First-principles data

Calculations on Ta4CoRh (F-43m) with SevenNet-l3i5 (machine-learned potential) (remark: not the ground state) yield a volume of the unit cell (Z = 4) of 419.3 Å³.
Calculations on LiICl$_2$ (P6$_3$/mmc) with PBEsol+D4 yield a cell volume V of 204.5 Å³ and a number of atoms in the cell of 8.
With r2SCAN, we obtain for wurtzite LiI a cell volume of 132.0 Å³ and a number of formula units Z of 2.
With r2SCAN+U+rVV10, we obtain for CaCu$_3$Sn$_4$O$_{12}$ (Im-3) a cell volume V (40 atoms) of 447.2 Å³.
Calculations on GdAlTeO6 (P-31c) with r2SCAN yield a unit-cell volume (Z = 2) of 218.5 Å³.
With revPBE0, we obtain for MgZnSeS (Pna2$_1$) a conventional cell volume (16 atoms) of 374.2 Å³.
With r2SCAN, we obtain for AuAlSnSe4 (I-4) a unit-cell volume (14 atoms) of 376.7 Å³.
Calculations on La2Ru3CoAl4 (P-4m2) with PBEsol yield a volume of the conventional unit cell of 182.8 Å³ and a number of atoms in the cell of 10.